Calculated properties

| formula | space group | case | method | remark | result |
|---|---|---|---|---|---|
| Gd3InO6 | R-3 | Tl at the In position (site 2 of 2), 1-in-4 replacement | HSE06 hybrid DFT | - | substitution energy E_sub 2.65 eV |
| SrNbAsO6 | P312 | - | HSE06 hybrid DFT | - | ε∞ 3.60; index of refraction 1.90; birefringence magnitude 0.285; reflectance in the transparent region below the gap 0.096; high-frequency polarizability α∞ 13.5 Å³ per formula unit |
| Zr3Pd4Sb4 | I-42m | - | r2SCAN meta-GGA | - | me* 0.56 m_e |
| CuRhSe4 | C2/m | - | r2SCAN meta-GGA | - | principal EFG component Vzz at the Cu site -5.80 ×10²¹ V/m²; electric field gradient asymmetry η at the copper nucleus 0.15; Cu quadrupolar coupling magnitude 30.9 MHz; highest ν_NQR(Cu) 15.5 MHz; principal EFG component Vzz at the Rh site -1.33 ×10²¹ V/m²; electric field gradient asymmetry η at the rhodium nucleus 0.39 |
| Al5O6(BO3) | Cmc21 | (010)-oriented surface, Al termination above a half layer of O, B, a half layer of O and 2 Al, from the bulk band edges | r2SCAN meta-GGA | - | CBM depth below vacuum 2.73 eV |
| VFe2Ni9 | P4/mmm | - | r2SCAN meta-GGA | - | magnetic moment 0.00 μB per atom |
| Mg4RhIrSi2 | P-6m2 | - | r2SCAN meta-GGA | - | optical reflectivity R at 450 nm 55 %; optical reflectivity R at 550 nm 51 %; optical reflectivity R at 633 nm 48 %; optical reflectivity R at 650 nm 49 % |
| Ce(SO4)2·4H2O | Fddd | - | r2SCAN+SOC | The undoped crystal's own electrons and holes change the coefficient by 10 μV/K or more up to 10¹⁸ per cm³ at 900 K, and the second set's often at heavier doping and lower temperature too. Those values hang on the gap, and on giving electrons and holes the same relaxation time. r2SCAN usually makes a gap too narrow. HSE06 gives these bands a gap of 2.56 eV; The holes are so heavy that they may hop rather than move in bands, which the calculation assumes | thermopower S (undoped, a direction, 900 K) 815 μV/K; intrinsic Sbb(900 K) 704 μV/K |
| Mg3Pd2AuGa3 | P-62m | - | PET-OMat-S (machine-learned potential) | - | lowest zone-center optical phonon frequency (negative if imaginary) 66.00 cm⁻¹ |
| Mg3CoAl3Si2 | P-62m | - | r2SCAN meta-GGA | - | ⟨q_Bader⟩(Mg) 1.60 e; ⟨q_Bader⟩(Co) -3.76 e; ⟨q_Bader⟩(Al) 1.35 e; ⟨q_Bader⟩(Si) -2.54 e |
| In4Bi3 | P21/m | (10-4) surface | r2SCAN+rVV10 | - | E_vac − EF 4.22 eV |
| PuPd5Al2 | I4/mmm | - | r2SCAN meta-GGA | - | principal EFG component Vzz at the Al site -0.48 ×10²¹ V/m²; electric field gradient asymmetry η at the aluminum nucleus 0.01; Al quadrupolar coupling magnitude 1.69 MHz; highest ν_NQR(Al) 0.507 MHz |
| Mg3Au3Ga8 | Immm | - | r2SCAN meta-GGA | - | total DOS at the Fermi energy calculated with SOC 0.19 per eV per atom |
| Zr2CuSi2 | C2/m | - | r2SCAN meta-GGA | - | principal EFG component Vzz at the Cu site -1.82 ×10²¹ V/m²; electric field gradient asymmetry η at the copper nucleus 0.81; Cu quadrupolar coupling magnitude 9.67 MHz; highest ν_NQR(Cu) 5.33 MHz |
| ZnNi3O7 | R-3 | - | r2SCAN+U | - | E_above_hull 118 meV per atom; density ρ 5.32 g/cm3 |
| Ba2CaTe3 | P-3m1 | H interstitial | HSE06 hybrid DFT | - | (+1/−1) transition level above the valence band 1.11 eV; (+1/−1) transition level below the conduction band 1.07 eV |